Computed values

NaScTe2 (I4/mcm) was studied in PBEsol, where its cell volume V equals 476.4 Å³ and its number of formula units Z equals 4. delta1-MoN was studied in SCAN, where its conventional cell volume equals 20.11 Å³ and its number of formula units Z equals 1. L10 FePd (P4/mmm) was studied in WC, where its unit cell volume (2 atoms) equals 26.67 Å³. Within PBE+U, Gd8CoGa3 (P6_3mc) is found to have a cell volume (Z = 2) of 634.3 Å³ and a volume per atom of 26.43 Å³. Within SOGGA, Nb4Rh4Bi3Sb (P-43m) (remark: doubtful) is found to have a unit cell volume (12 atoms) of 239.1 Å³. Within r²SCAN, Zr5Al6C9 (R-3m) is found to have a unit cell volume (hexagonal axes) of 726.6 Å³ and a number of atoms in the cell of 60. Within HSE06, Sr2SnO4 (Pbam) is found to have a unit cell volume (Z = 2) of 206.4 Å³. Within r²SCAN, NbB (P2_1/m) is found to have a cell volume V (4 atoms) of 45.66 Å³.